First-principles data

IrSiTe (space group #15)
functional: r2SCAN+rVV10
magnetic moment: 0.00 μB/formula unit

Cd₂SeS (space group #115)
functional: PBEsol
magnetic moment: 0.00 μB/formula unit

LaMgBeH7 (space group Cm)
functional: r2SCAN
magnetic moment: 0.00 μB/formula unit

SrFe₂As₂ (space group #139)
functional: PBE+U
remark: in its own antiferromagnetic order
magnetic moment: 0.00 μB/formula unit

MgPtAu₄ (space group #65)
functional: r2SCAN
magnetic moment: 0.00 μB/formula unit

Mn(BH₄)₂ (space group #118)
functional: r2SCAN
magnetic moment: 0.00 μB/formula unit

ThReSi3 (space group I4mm)
functional: r2SCAN
magnetic moment: 0.00 μB/formula unit

K₅CoO₂Se (space group #123)
functional: r2SCAN+rVV10
magnetic moment: 0.00 μB/formula unit

VO2(B) (space group C2/m)
functional: HSEsol
magnetic moment: 1.00 μB/formula unit

Eu₃In₄Ge (space group #140)
functional: PBE+U
magnetic moment: 0.00 μB/formula unit

V₂NiB₆ (space group #191)
functional: r2SCAN
magnetic moment: 0.00 μB/formula unit

K₂Sn₂S₃ (space group #199)
functional: r2SCAN+rVV10
magnetic moment: 0.00 μB/formula unit